Compound  Symmetry  Theory  Remark  Result
Bi3Se2S2  C2/m, no. 12  r2SCAN+rVV10  -  volume of the unit cell 411.0 Å³; number of atoms in the cell 14
AgI  P-3m1, no. 164  PBEsol+D3(BJ)  -  unit cell volume (Z = 2) 116.0 Å³
CaPd4P2  P42/mnm  r²SCAN  -  volume of the conventional unit cell (14 atoms) 224.8 Å³
Cd2SnS2Te  Imm2, no. 44  AM05  -  unit cell volume 284.8 Å³; number of formula units Z 2; volume per atom 23.73 Å³
WNi4  I4/m  HSE06  -  volume of the unit cell 113.0 Å³; number of atoms in the cell 10
V4MoWO16  C2, no. 5  GGA-PBEsol  doubtful: it relaxed to a cell whose proportions differ from the given one's by over 8%  conventional cell volume (44 atoms) 563.1 Å³
MgYGaSnN4  Pm  r²SCAN  -  unit-cell volume 113.9 Å³; number of atoms in the cell 8
Li24CoNb7O28  P1, no. 1  r²SCAN  -  unit-cell volume 587.4 Å³; number of atoms in the cell 60